monoclinic FrTiPo₂ (C2/c); r2SCAN+rVV10; energy above hull (E_hull): 0.0 meV per atom; mass density: 6.51 g/cm3; energy of formation including the spin-orbit interaction: -0.721 eV atom⁻¹
tetragonal CsTaN₂ (I4̄2d); r2SCAN + SOC; valence-band spin splitting: 0.00 meV; SOC-induced conduction-band spin splitting: 3 meV